Simulation summary

crystal & symmetry & functional & spin splitting between the valence band edges [eV] & opposite-spin conduction band edge above the CBM [eV] \\
\hline
Mn3K2O7 & P-1 & r2SCAN+U & 0.53 & 0.49 \\
Li12Mo5O17 & P-1 & r2SCAN+U & 0.02 & 0.03 \\
C16H12I2MnN8 & C2/c & r2SCAN+rVV10 & 0.98 & 0.07 \\
V3TiO8 & Cc & r2SCAN+U & 2.19 & 0.86 \\